Ti₆FeTe₂ (P6̄2m)
functional: DFT-r2SCAN
average Fe spin magnetic moment within the atomic sphere: 1.63 μB